Simulation summary

1. La6SiAs2Se3 [C2/m]: r²SCAN+rVV10 average La Bader charge 1.61 e, average Si Bader charge -1.90 e, average As Bader charge -1.76 e, average Se Bader charge -1.42 e
2. Pt3Bi2Se2 [I213]: r²SCAN average Pt Bader charge -0.41 e, average Bi Bader charge 0.83 e, average Se Bader charge -0.22 e
3. intermetallic Tb5Pd2In4 [Pbam]: r²SCAN average Tb Bader charge 1.39 e, average Pd Bader charge -1.50 e, average In Bader charge -0.99 e
4. Tl3RuCl7 (thallium ruthenium chloride) [Cm]: r²SCAN+rVV10 average Tl Bader charge 0.77 e, average Ru Bader charge 1.39 e, average Cl Bader charge -0.53 e
5. intermetallic NbPt2Zn [P4/mmm]: r²SCAN average Nb Bader charge 1.24 e, average Pt Bader charge -0.91 e, average Zn Bader charge 0.58 e
6. intermetallic PtAu2Zn2 [Cmmm]: r²SCAN average Pt Bader charge -0.70 e, average Au Bader charge -0.31 e, average Zn Bader charge 0.66 e
7. Tl2Ag2GeTe4 [Fmm2]: r²SCAN+rVV10 average Tl Bader charge 0.48 e, average Ag Bader charge 0.14 e, average Ge Bader charge 0.45 e, average Te Bader charge -0.42 e
8. BaMg2GeSi [I4mm]: r²SCAN average Ba Bader charge 1.20 e, average Mg Bader charge 1.49 e, average Ge Bader charge -2.10 e, average Si Bader charge -2.08 e
9. intermetallic NiCu6Au12 [R-3]: r²SCAN average Ni Bader charge 0.37 e, average Cu Bader charge 0.37 e, average Au Bader charge -0.21 e
10. Na6At5Cl [C2/m]: r²SCAN+rVV10 average Na Bader charge 0.86 e, average At Bader charge -0.85 e, average Cl Bader charge -0.92 e
11. Sm2MoO6 [C2/c]: r²SCAN average Sm Bader charge 2.24 e, average Mo Bader charge 2.80 e, average O Bader charge -1.21 e
12. intermetallic VPdAu [I4mm]: r²SCAN average V Bader charge 1.09 e, average Pd Bader charge -0.52 e, average Au Bader charge -0.56 e